| Formula | Space group | Theory | net magnetic moment μ [μB per atom] |
|---|---|---|---|
| Y₃Co₂In | P4/mmm, No. 123 | r²SCAN | 0.21 |
| Y₂Cu | I4/mmm, No. 139 | r²SCAN | 0.00 |